Mg18YLiSe20 (space group No. 156) was studied in DFT-HSE06, where its calculated least direct gap equals 0.91 eV.
Within r2SCAN shifted to the HSE06 gap, VBaN2 (space group No. 64) is found to have a calculated onset above band gap of 0.13 eV, an onset of direct absorption at 10 per μm of 1.39 eV, a direct absorption at 589 nm of 34 per μm and an efficiency of an ideal solar cell 0.5 μm thick by direct absorption of 29.1 %.
TiCu2Al (space group P4mm) was studied in DFT-HSE06, where its calculated band gap equals 0.00 eV.
InAlB2O6 (space group No. 148) (600 K) was studied in DFT-r2SCAN, where its cubic forces at classical thermal displacements percent of harmonic equals 17, its four phonon percent of heat carrying phonons scattering equals 6 and its tunnelling percent of conductivity equals 6.
Within DFT-PBEsol, YLaP2 (space group No. 166) is found to have a volume of 24.3 Å³/atom.
Within MACE-MPA-0 (machine-learned potential), NbGaO4 (space group No. 1) (P1 configuration, 62% heteroatomic pairs) is found to have a formation energy of -2.38 eV/atom.
Within DFT-r2SCAN, Al2Ir2Fe2TiZr (space group No. 115) is found to have an energy above hull of 74 meV/atom, a cohesive energy of 5.85 eV/atom, a density of 10.25 g/cm³ and a formation energy with spin-orbit coupling of -0.699 eV/atom.
NpRhSrO6 (space group No. 163) was studied in DFT-r2SCAN, where its mean Bader charge (Sr) equals 1.70 e, its mean Bader charge (Rh) equals 1.45 e, its mean Bader charge (Np) equals 2.84 e and its mean Bader charge (O) equals -1.00 e.
Within DFT-HSE06, O vacancy in CsOH·3H2O (space group P21/c) (site 4e at 0.3 0.53 0.11) (remark: further charges may be stable) is found to have a transition level above valence band (+2/0) of 4.07 eV and a transition level below conduction band (+2/0) of 2.44 eV.
Within r2SCAN+rVV10, U2NaO2Br6 (space group No. 71) is found to have an electrons per atom (filled shells, U 6d) of 1.7, a band centre from the valence band top (filled shells, U 6d) of -4.20 eV, an electrons per atom (filled shells, U 5f) of 2.8, a band centre from the valence band top (filled shells, U 5f) of -1.72 eV, an electrons per atom (filled shells, O 2p) of 4.4 and a band centre from the valence band top (filled shells, O 2p) of -4.65 eV.
Within r2SCAN+U, FeBi3O7 (space group No. 4) is found to have an energy above hull of 63 meV/atom, a density of 8.61 g/cm³ and a formation energy with spin-orbit coupling of -1.169 eV/atom.
Al4NiCe (space group No. 63) was studied in DFT-r2SCAN, where its plasma frequency equals 2.21 eV, its rms Fermi velocity equals 2.42 ×10⁵ m/s, its resistivity times mean free path equals 28.7 ×10⁻¹⁶ Ω m², its lowest plasma frequency equals 2.00 eV, its highest plasma frequency equals 2.50 eV and its resistivity times mean free path along best axis equals 23.3 ×10⁻¹⁶ Ω m².
Within r2SCAN shifted to the HSE06 gap, NaBN2H6 (space group No. 14) is found to have a refractive index at 589 nm (at 20° from c) of 1.56, a refractive index at 589 nm (along b) of 1.57 and a refractive index at 589 nm (at 46° from a) of 1.60.
AuPtYCa (space group No. 38) was studied in DFT-r2SCAN, where its absorption of a small sphere in water (400 to 700 nm) equals 22 μm²/μm³ and its absorption of a small sphere in water (700 to 1350 nm) equals 7.0 μm²/μm³.
Rh3Mn (space group No. 221) was studied in DFT-r2SCAN, where its mean Bader basin volume (Mn) equals 9.8 Å³ and its mean Bader basin volume (Rh) equals 15.0 Å³.
Within r2SCAN+rVV10, MAX-phase Ti2AlN(0001) on a tetragonal BaHI(001) substrate is found to have a shortest distance across of 2.74 Å and an interface dipole of 1.29 eV.